First-principles data

## rhombohedral C3OS3Sc8 [R-3m]
r2SCAN meta-GGA results
shear modulus G: 92.9 GPa
Young's modulus E: 224 GPa
transverse contraction ratio: 0.20
density ρ: 3.62 g/cm³
B: 125 GPa
Ranganathan–Ostoja-Starzewski anisotropy index: 0.14

## hexagonal NbSi3Th [P6_3/mmc]
r2SCAN meta-GGA results
shear modulus G: 92 GPa
Young's modulus E: 227 GPa

## triclinic CrCs8FN9O5 [P1]
r2SCAN+rVV10 results
shear modulus G: 6 GPa
Young's modulus E: 16 GPa

## orthorhombic ordered Sr0.5Ca0.5Pt5 [Pmmm]
r2SCAN meta-GGA results
shear modulus G: 76.5 GPa
Young's modulus E: 201 GPa
transverse contraction ratio: 0.31
density ρ: 15.6 g/cm³
B: 177 GPa
Ranganathan–Ostoja-Starzewski anisotropy index: 0.18